ZrSe2S6 (C2/m) by rVV10 -> frequency of the lowest Γ-point optical mode (negative values denote imaginary frequencies) -86.02 cm^-1
Li2MgW2O8 (P-1) by r²SCAN -> hull distance 0.0 meV atom⁻¹, cohesion energy 5.88 eV atom⁻¹, crystallographic density D_x 6.54 g/cm^3, formation energy per atom including spin-orbit coupling -2.524 eV atom⁻¹
Cm AlGa3N4(010) [wurtzite (11-20)] on Pnnm FeSe2(001) by r2SCAN+rVV10 -> work of interfacial separation 0.87 J m⁻², smallest cross-interface atomic separation 1.92 angstrom, interface dipole potential -0.07 eV
Na2GeClBr3 (Immm) by HSE06 -> frequency of the lowest Γ-point optical mode (negative values denote imaginary frequencies) -89.75 cm^-1
Co2NiAl3 (P3m1), (11-20) surface, 8.1 Å film by PBEsol -> D(E) averaged from about 0.2 eV below to about 0.2 eV above E_F 0.784 states/eV per atom, spin polarization near E_F -44.17 %, maximum atom-resolved spin moment 1.544 μB
C22H24CuN4O4 (P-1), (111) facet, H-terminated, with a half layer of H, a half layer of H and NH beneath by r2SCAN+rVV10 -> sphere-integrated magnetic moment of the topmost copper atoms 0.65 μB
R-3m TlBiS2 (01-12) deposited on P6_3mc ZnS (10-10) by r2SCAN+rVV10 with HSE06 band edges -> valence band offset E_v(TlBiS2) − E_v(ZnS) 1.08 eV
TbOsB4 (Pbam) by r²SCAN -> C44 175 GPa, C55 188 GPa, C66 229 GPa
Li4WO5 (P-1), F_O, site 2i at 0.28 0.01 0.25 by r2SCAN with HSE06 band edges (remark: further charges may be stable) -> trap level E_t − E_v (0/+) 3.92 eV, trap depth E_c − E_t (0/+) 1.14 eV
Sc2Pt4GaSi3 (P-4m2) by r²SCAN -> Fermi-level DOS including spin-orbit effects 0.48 per eV per atom
SO2Cl2 (Fdd2) by HSE06+BSE -> binding energy E_b of the lowest-energy direct exciton 3.132 eV, energy of the lowest optically active exciton 4.649 eV, n at 589 nm including e–h interaction 1.708
MnCoP2 (P2_1/m) by r²SCAN -> plasma energy ħω_p 2.54 eV, √⟨v_F²⟩ 2.53 ×10⁵ m/s, figure of merit ρ_0λ 21.0 ×10⁻¹⁶ Ω m², minimum plasma frequency 1.75 eV, max. plasma freq. 3.44 eV, best-axis ρλ 12.1 ×10⁻¹⁶ Ω m²
ScZrFeIr (F-43m) by r2SCAN + SOC -> orbital moment per Ir atom (M ∥ c) 0.024 μB
leningradite (PbCu3V2O8Cl2) by HSE06 -> highest Cu on-site moment magnitude within atom-centered spheres 0.76 μB
Gd3Cu3Sb4 (I-43d), at 600 K by r²SCAN -> median phonon mean free path for heat conduction 19 nm, median speed of heat-carrying phonons 2.2 km s⁻¹, median phonon lifetime (heat-carrying modes) 6.9 ps
GaSnON (Pca21) by r2SCAN+rVV10 -> modulus of rigidity 28.8 GPa, E 71.3 GPa, Poisson ratio 0.24, crystallographic density D_x 5.81 g/cm^3, bulk modulus 36.4 GPa, universal anisotropy index A^U 4.7
ordered Cd0.4Zn0.6 (P-3m1) by r2SCAN+SOC -> calculated energy gap 0.00 eV
Ba3Ge2N2 (P21/m) by r²SCAN -> energy below which phonons contribute half of the electrical resistivity at 77 K 11 meV
Ba5Sb4 (Cmce), at 300 K by r2SCAN+rVV10 -> cutoff frequency for 50% of the phonon heat transport in 100 nm grains 34 cm^-1, cutoff frequency for 90% of the phonon heat transport in 100 nm grains 84 cm^-1
NbV2 (I4_1/amd) by PET-OMat-S (machine-learned potential) -> volume per atom 15.3 Å3/atom
In3Ta3O6(BO3)2 (P-62m) by r²SCAN -> mean Bader atomic volume of indium 23.4 Å3, mean Bader atomic volume of tantalum 8.9 Å3, mean Bader atomic volume of boron 1.7 Å3, mean Bader atomic volume of oxygen 13.9 Å3
C14H18Cl2HgN2 (P-4b2) by r2SCAN+rVV10 -> calculated min. direct gap (incl. SOC) 3.25 eV
orthorhombic AgCNS (Pnnm), -3% biaxial strain in the (001) plane, other dimensions held by PBEsol -> frequency of the lowest Γ-point optical mode (negative values denote imaginary frequencies) 14.43 cm^-1, average electronic part of the relative permittivity 4.379, directionally averaged long-wavelength refractive index 2.093
Rb2Pb(SeO4)2 (R-3m), (10-11) surface, ending in half a plane of Pb over Rb by r²SCAN -> isotropic part of the surface stress tensor (positive for tension) 0.0 N/m
BeHgGe2As4 (I-42m) by PBEsol+D3(BJ) (remark: doubtful: it includes the strain energy of another functional's geometry) -> E_f 0.02 eV atom⁻¹
MnCuZn2 (P4/mmm) by r²SCAN -> PDOS(E_F) of manganese 3d orbitals per eV per atom of Mn 0.48, PDOS(E_F) of copper 3d orbitals per eV per atom of Cu 0.069, PDOS(E_F) of zinc 3d orbitals per eV per atom of Zn 0.009
NaAm3I8 (R-3m) by r2SCAN+rVV10 -> plasma energy ħω_p 0.63 eV, √⟨v_F²⟩ 0.91 ×10⁵ m/s, figure of merit ρ_0λ 118 ×10⁻¹⁶ Ω m², minimum plasma frequency 0.21 eV, max. plasma freq. 0.76 eV, best-axis ρλ 82.8 ×10⁻¹⁶ Ω m²
Ti4InSnN2 (P-6m2) by r²SCAN -> real dielectric function ε_1(633 nm) 2.0, imaginary part of the dielectric constant at a wavelength of 633 nm 24
Ca2Sb2S5 (P21/c), S vacancy, site 4e at 0.5 0.01 0.65, in the growth that favours it most by r2SCAN+rVV10 with HSE06 band edges (remark: further charges may be stable) -> ΔH_f (E_F = E_VBM + E_g/2) 1.10 eV
MgZr3N (Pmmm), -3.6% uniaxial strain along [100] by PBEsol -> frequency of the lowest Γ-point optical mode (negative values denote imaginary frequencies) 121.8 cm^-1
Mg4Zn4P12ON24 (R3m) by r2SCAN+rVV10 -> volume per atom 11.6 Å3/atom
Ca2NiPdIn4 (Amm2) by MACE-MPA-0 (machine-learned potential) -> E_f -0.50 eV atom⁻¹